{"compound": "Li5Ba", "space_group": "No. 191", "method": "r²SCAN", "ρ_calc [g/cm³]": 1.59, "atomisation energy per atom [eV atom⁻¹]": 1.64}
{"compound": "InTe", "space_group": "R3m", "system": "sheet, 1 layer", "method": "LDA", "energy of cleavage [J/m2]": 0.2}